Calculated properties

We ran r²SCAN on YFe6In6 (Immm) and found that its unscreened plasma frequency is 3.39 eV, its Fermi velocity vF (rms) is 3.53 ×10⁵ m/s, its electrical resistivity times electron MFP is 19.2 ×10⁻¹⁶ Ω m², its lowest Drude plasma frequency is 3.11 eV, its maximum plasma energy ħω_p is 3.76 eV and its resistivity × MFP along the best axis is 15.1 ×10⁻¹⁶ Ω m².